DFT results

SmKGeSe4 in P2_1 by r²SCAN+rVV10 -> elastic constant (C44) 9.9 GPa, elastic constant (C55) 13.4 GPa, elastic constant (C66) 14.8 GPa, elastic constant (C15) -8.1 GPa, elastic constant (C25) 0.4 GPa, elastic constant (C35) 2.2 GPa
CoZn4 in I4/m by r2SCAN -> elastic constant (C16) 0.3 GPa
Zn5CuNi in P4/mmm by r2SCAN -> elastic constant (C11) 192 GPa, elastic constant (C12) 31.1 GPa, elastic constant (C13) 106 GPa, elastic constant (C33) 140 GPa, elastic constant (C44) 48.8 GPa, elastic constant (C66) 5.9 GPa
C6H6BrCdNO3 in P-1 by r²SCAN+rVV10 -> elastic constant (C11) 20.4 GPa, elastic constant (C12) 17.1 GPa, elastic constant (C13) 11.5 GPa, elastic constant (C22) 59.7 GPa, elastic constant (C23) 16.3 GPa, elastic constant (C33) 21.2 GPa
ZnAg2GeTe4 in I-4 by r²SCAN+rVV10 -> elastic constant (C11) 64.3 GPa, elastic constant (C12) 41.5 GPa, elastic constant (C13) 42.4 GPa, elastic constant (C33) 58.9 GPa, elastic constant (C44) 22.7 GPa, elastic constant (C66) 23.5 GPa
Sc2BaGe3O10 in P2_1/m by r2SCAN -> elastic constant (C44) 41.3 GPa, elastic constant (C55) 54.5 GPa, elastic constant (C66) 54.0 GPa, elastic constant (C15) -38.6 GPa, elastic constant (C25) -2.8 GPa, elastic constant (C35) -28.4 GPa
CrOSe in C2/m by r2SCAN -> elastic constant (C46) 16.6 GPa
HfCuYS4 in Imma by r2SCAN -> elastic constant (C11) 136 GPa, elastic constant (C12) 42.0 GPa, elastic constant (C13) 54.1 GPa, elastic constant (C22) 113 GPa, elastic constant (C23) 57.0 GPa, elastic constant (C33) 115 GPa
SnHoGe in Cmcm by r2SCAN -> elastic constant (C11) 140 GPa, elastic constant (C12) 50.0 GPa, elastic constant (C13) 63.7 GPa, elastic constant (C22) 87.1 GPa, elastic constant (C23) 42.9 GPa, elastic constant (C33) 144 GPa
CrFeY2O6 in P2_1/c by r²SCAN+U -> elastic constant (C11) 313 GPa, elastic constant (C12) 155 GPa, elastic constant (C13) 126 GPa, elastic constant (C22) 337 GPa, elastic constant (C23) 142 GPa, elastic constant (C33) 310 GPa
Nd4Mg7Ge6 in C2/m by r2SCAN -> elastic constant (C44) 50.6 GPa, elastic constant (C55) 42.2 GPa, elastic constant (C66) 54.1 GPa, elastic constant (C15) 11.6 GPa, elastic constant (C25) -7.4 GPa, elastic constant (C35) -1.6 GPa
CdHg2S3 in Cmc2_1 by r²SCAN+rVV10 -> elastic constant (C44) 12.0 GPa, elastic constant (C55) 11.8 GPa, elastic constant (C66) 13.2 GPa
Au2ScY in Amm2 by r2SCAN (remark: elastically unstable) -> elastic constant (C44) -1.5 GPa, elastic constant (C55) 33.8 GPa, elastic constant (C66) 52.0 GPa
BaAl2O7B2 in R32 by r2SCAN -> elastic constant (C11) 186 GPa, elastic constant (C12) 57.1 GPa, elastic constant (C13) 68.6 GPa, elastic constant (C33) 118 GPa, elastic constant (C44) 12.4 GPa, elastic constant (C14) 6.6 GPa
GaNi7Sb2As2 in I4/mmm by r2SCAN -> elastic constant (C11) 180 GPa, elastic constant (C12) 106 GPa, elastic constant (C13) 87.8 GPa, elastic constant (C33) 237 GPa, elastic constant (C44) 52.8 GPa, elastic constant (C66) 80.2 GPa
CuRuCa in Imma by r2SCAN -> elastic constant (C11) 253 GPa, elastic constant (C12) 75.9 GPa, elastic constant (C13) 83.4 GPa, elastic constant (C22) 129 GPa, elastic constant (C23) 86.3 GPa, elastic constant (C33) 151 GPa
monoclinic CsHSO4 by r2SCAN -> elastic constant (C46) -1.1 GPa
MnNbTi4 in C2/m by r2SCAN -> elastic constant (C46) -12.0 GPa
Er2ZnS2O14Te2 in P-1 by r2SCAN -> elastic constant (C11) 117 GPa, elastic constant (C12) 22.8 GPa, elastic constant (C13) 39.0 GPa, elastic constant (C22) 110 GPa, elastic constant (C23) 37.7 GPa, elastic constant (C33) 84.3 GPa
HNO3XeF2 in Pnma by r²SCAN+rVV10 -> elastic constant (C44) 1.4 GPa, elastic constant (C55) 13.4 GPa, elastic constant (C66) 9.4 GPa
MnFeS2 in P-4m2 by r²SCAN+rVV10 -> elastic constant (C11) 72.6 GPa, elastic constant (C12) 26.2 GPa, elastic constant (C13) 21.3 GPa, elastic constant (C33) 23.9 GPa, elastic constant (C44) 17.8 GPa, elastic constant (C66) 48.4 GPa
Pd2OF3 in Pm by r2SCAN -> elastic constant (C11) 101 GPa, elastic constant (C12) 75.8 GPa, elastic constant (C13) 80.6 GPa, elastic constant (C22) 144 GPa, elastic constant (C23) 86.9 GPa, elastic constant (C33) 107 GPa
SrCa2(TeO3)3 in P21 by r2SCAN -> elastic constant (C11) 28.9 GPa, elastic constant (C12) 16.4 GPa, elastic constant (C13) 16.1 GPa, elastic constant (C22) 95.6 GPa, elastic constant (C23) 18.9 GPa, elastic constant (C33) 70.2 GPa
Sn4Pd6Sr in P-6m2 by r2SCAN -> elastic constant (C11) 148 GPa, elastic constant (C12) 111 GPa, elastic constant (C13) 92.3 GPa, elastic constant (C33) 140 GPa, elastic constant (C44) 28.5 GPa
Cu3Fe2Se6O18 in P2_1/c by r²SCAN+U -> elastic constant (C44) 46.4 GPa, elastic constant (C55) 35.8 GPa, elastic constant (C66) 26.6 GPa, elastic constant (C15) 8.8 GPa, elastic constant (C25) 0.1 GPa, elastic constant (C35) 6.6 GPa
MgCsH3 in R-3m by r2SCAN -> elastic constant (C11) 51.9 GPa, elastic constant (C12) 14.9 GPa, elastic constant (C13) 4.9 GPa, elastic constant (C33) 72.2 GPa, elastic constant (C44) 17.5 GPa, elastic constant (C14) -1.8 GPa
TaGaO4 in C2/m by r2SCAN -> elastic constant (C11) 259 GPa, elastic constant (C12) 145 GPa, elastic constant (C13) 135 GPa, elastic constant (C22) 294 GPa, elastic constant (C23) 139 GPa, elastic constant (C33) 307 GPa
TiMn2S4 in C2/m by r2SCAN -> elastic constant (C44) 16.7 GPa, elastic constant (C55) 44.3 GPa, elastic constant (C66) 37.1 GPa, elastic constant (C15) 4.4 GPa, elastic constant (C25) 0.7 GPa, elastic constant (C35) 13.4 GPa
Hf3Ge in P42/n by r2SCAN -> elastic constant (C11) 224 GPa, elastic constant (C12) 97.6 GPa, elastic constant (C13) 72.2 GPa, elastic constant (C33) 241 GPa, elastic constant (C44) 60.3 GPa, elastic constant (C66) 78.1 GPa
V2O4B in P2_1/c by r²SCAN+U -> elastic constant (C44) 103 GPa, elastic constant (C55) 43.4 GPa, elastic constant (C66) 45.8 GPa, elastic constant (C15) -0.1 GPa, elastic constant (C25) -3.1 GPa, elastic constant (C35) 4.8 GPa
KTi(SO4)2·H2O in P2_1/m by r²SCAN+U -> elastic constant (C46) 7.5 GPa
Sn3PO4F3 in R3 by r2SCAN -> elastic constant (C11) 32.2 GPa, elastic constant (C12) 6.4 GPa, elastic constant (C13) 7.2 GPa, elastic constant (C33) 61.8 GPa, elastic constant (C44) 15.0 GPa, elastic constant (C14) 5.1 GPa